## Li7Cu2Cl11 (P-1)
DFT (r2SCAN) results
net moment per formula unit: 0.00 μB

## BaNi2TiO6 (Cm)
r²SCAN+U results
remark: the magnetic order is undecided
net moment per formula unit: 0.00 μB

## CaMn2Pb2 (I4/mmm)
DFT-PBE results
remark: not the ground state
net moment per formula unit: 7.29 μB

## CrIr2Rh (I-4m2)
hybrid DFT (HSE06) results
remark: another spin order may be lower
net moment per formula unit: 2.77 μB

## RbErS2 (R-3m)
r²SCAN+rVV10 results
remark: 4f moments left out
net moment per formula unit: 0.00 μB

## AlSn3Sb3 (R3m)
r²SCAN+rVV10 results
net moment per formula unit: 0.00 μB

## Hf2FeSi (Cmcm)
hybrid DFT (HSE06) results
net moment per formula unit: 0.83 μB

## TbMgAg (P-62m)
DFT-PBE results
remark: 4f moments left out
net moment per formula unit: 0.00 μB

## MnCo3N (P4/mmm)
DFT (r2SCAN) results
net moment per formula unit: 8.49 μB

## La2NI (P63/mmc)
DFT (r2SCAN) results
net moment per formula unit: 0.00 μB

## AgCrSe2 (R3m)
DFT (r2SCAN) results
net moment per formula unit: 3.0 μB

## TiSiF6 (R-3)
r²SCAN+U results
net moment per formula unit: 2.0 μB

## NbWNi2B2 (Pmn2_1)
DFT-PBE results
net moment per formula unit: 0.00 μB

## Pb4As3 (R-3m)
optB86b-vdW results
net moment per formula unit: 0.00 μB

## V4CoIr5 (P4/mmm)
DFT (r2SCAN) results
net moment per formula unit: 2.6 μB

## Mn3FeNi4 (Cmmm)
DFT (LDA) results
remark: another spin order may be lower
net moment per formula unit: 16.21 μB

## KAs4O6Br (P6/mmm)
rev-vdW-DF2 results
net moment per formula unit: 0.00 μB

## FeNi3S4 (P-43m)
TASK results
remark: doubtful
net moment per formula unit: 0.24 μB

## Li7NiSn3 (R3m)
DFT (r2SCAN) results
net moment per formula unit: 0.00 μB

## SrMo6Se6 (P-1)
r²SCAN+rVV10 results
net moment per formula unit: 0.00 μB

## Fe3Se (Cmcm)
PBEsol+SOC results
remark: another spin order may be lower
net moment per formula unit: 7.91 μB

## NiPt (P-6m2)
DFT-PBE results
net moment per formula unit: 1.07 μB

## La2GaTe (Cmcm)
r²SCAN+rVV10 results
net moment per formula unit: 0.00 μB

## Ti3Co3Ge2Si (P-6)
DFT-PBE results
remark: another spin order may be lower
net moment per formula unit: 0.54 μB